Q: What does GGA-PBEsol give for orthorhombic SrCo2O3 [#65] (remark: doubtful: it relaxed to a cell whose proportions differ from the given one's by over 8%; another spin order may be lower)?
A: The net moment per formula unit is 3.04 μB.

Q: What does r²SCAN give for orthorhombic Sc2GeO5 [#38]?
A: The total spin moment is 0.00 μB per formula unit.

Q: What does r²SCAN give for monoclinic MgAu2O4 [#15]?
A: The magnetic moment per formula unit is 0.00 μB.

Task: estimate the r²SCAN result for CsFeTiO4 [Pmma].
Answer: total spin moment 0.00 μB/formula unit

Task: estimate the r2SCAN+rVV10 result for monoclinic BiSc2Se5 [#15].
Answer: total magnetic moment 0.00 μB/formula unit

Q: What does r2SCAN+rVV10 give for orthorhombic Rb2TeSe2 [#36]?
A: The net moment per formula unit is 0.00 μB.

Task: estimate the r2SCAN+U result for cupromolybdite (Cu3Mo2O9).
Answer: magnetic moment 0.00 μB/formula unit

Q: What does r²SCAN give for monoclinic InAlO3 [#12]?
A: The total magnetic moment is 0.00 μB per formula unit.

Task: estimate the r²SCAN result for Ru6Co6CuNi3 [Fmm2] (remark: another spin order may be lower).
Answer: magnetic moment per formula unit 15.77 μB

Task: estimate the r²SCAN result for hexagonal Fe3Sb [#194].
Answer: net magnetic moment 8.13 μB per formula unit

Task: estimate the r²SCAN result for Ca3Pt2 [R-3].
Answer: total magnetic moment 0.00 μB/formula unit

Q: What does r²SCAN give for monoclinic HfTa5Ni6Al6 [#8] (remark: the magnetic order is undecided)?
A: The magnetic moment is 0.00 μB per formula unit.